At the r2SCAN0 level, tetragonal calcium tungstate (CaWO₄) [I4₁/a] (remark: the highest of several in any direction) shows a wavenumber of the LO mode at the zone centre of 940 1/cm.